Calculations on rhombohedral F3Fe (R-3c, No. 167) with r²SCAN+U yield a u_rms of Fe along c at 298 K of 0.077 angstrom, a u_rms of Fe perpendicular to c at 298 K of 0.081 angstrom, a u_rms of F along c at 298 K of 0.116 angstrom and a u_rms of F perpendicular to c at 298 K of 0.113 angstrom.
Calculations on Ba3FeO7Sb (I4mm, No. 107) with r²SCAN+U yield an effective mass of electrons in the (001) plane of 0.55 m0 and a conduction-band effective mass along c of 2.5 m0.
Calculations on BGa2N3 (Imm2, No. 44) (at 2.5 GPa) with GW (G0W0 from HSE06) yield a theoretical lowest direct band-gap energy E_dir of 4.703 eV.
Calculations on La2PbS4 (I-42d, No. 122) with r²SCAN yield an effective mass of electrons in the (001) plane of 1.0 m0 and a conduction-band effective mass along c of 0.42 m0.